First-principles data

DFT-r2SCAN run on CsAg2RhF6 in R-3, -0.8% uniaxial strain along [11-20] finished: lowest zone-center optical phonon frequency (negative if imaginary) = 41.10 cm-1, mean electronic dielectric constant ε_∞ = 2.909, static refractive index n(0) averaged over directions = 1.706
DFT-r2SCAN run on In₈La₂Pd in P4/mmm finished: G = 32.0 GPa, Young's modulus E = 81.7 GPa, lateral contraction ratio ν = 0.28, mass per unit volume = 7.70 g/cm3, bulk modulus under hydrostatic loading = 61.4 GPa, universal anisotropy index (5G_V/G_R + K_V/K_R − 6) = 0.03
SevenNet-l3i5 (machine-learned potential) run on C₂N₃Nb₆O in Cm finished: lowest zone-center optical phonon frequency (negative if imaginary) = 126.6 cm-1
DFT-r2SCAN run on RaPtPoO6 in P312 finished: electron effective mass in the ab plane = 1.6 m_0, electron mass parallel to the c-axis = 0.82 m_0
DFT-r2SCAN run on Ni₃Pt₃Zr₂ in Pmmm finished: 450 nm reflectance = 60 %, 550 nm reflectance = 61 %, 633 nm reflectance = 60 %, 650 nm reflectance = 60 %
MACE-MPA-0 (machine-learned potential) run on AgInSTe in Cc (remark: without LO-TO splitting) finished: highest-frequency Γ mode without LO–TO splitting = 276 cm-1
DFT-HSE06 run on beta-GaS in P63/mmc, Ga 2p3/2 core level finished: core-level binding energy referenced to the VBM = 1114.04 eV
DFT-r2SCAN run on Rb₂Na₄P₆O₁₈·6H₂O in P1̄ finished: K/G = 1.94, compressional wave velocity = 4.26 km/s, sound velocity v_T (shear mode) = 2.35 km/s, average sound velocity = 2.62 km/s, T_Debye = 343 K, κ_ph,min = 0.96 W/m·K
DFT-r2SCAN run on Ag₂CaZn₁₀ in Fmmm finished: interband contribution to ε_2 at 3 eV = 9.9, interband contribution to ε_2 at 5 eV = 3.7
DFT-r2SCAN run on B₅Ba₃O₁₄PZn in Pmn2₁, evaluated at temperature T = 600 K finished: κ_ph ∥ a = 1.3 W/m·K, κ_L,b = 0.87 W/m·K, LTC along the c-axis = 1.1 W/m·K
TM run on GaIn₄Sc₆Sn in I4/mmm finished: mean atomic volume = 21.3 Å³ per atom
DFT-r2SCAN run on In2Ga2S5Se in C2, -4.5% uniaxial strain along [100], other dimensions held finished: elastic strain energy = 19.84 meV/atom, longitudinal stress in uniaxial tension (+) or compression (−) = -7.163 GPa
DFT-r2SCAN run on NOSe₂Tb₃ in C2/m finished: Fröhlich coupling constant α for electrons = 2.29, electron polaron binding energy E_p = 89 meV, electron polaron mass = 1.9 m_0, mean polar LO phonon energy = 38 meV
DFT-r2SCAN run on Be₈Mo₃Ru in P3m1 finished: optical absorption per unit volume of a small spherical particle in water between 400 and 700 nm = 10 μm²/μm³, optical absorption per unit volume of a small spherical particle in water between 700 and 1350 nm = 3.9 μm²/μm³
DFT-r2SCAN run on NbGe₂ contact to InP (100) finished: interfacial energy per unit area (γ_int) = 1.04 J/m2
r²SCAN+rVV10 run on In₂SnTe₄ in I4̄ finished: E above hull = 94 meV/atom, atomization energy per atom = 2.97 eV/atom, mass per unit volume = 5.77 g/cm3, formation energy with SOC = -0.281 eV/atom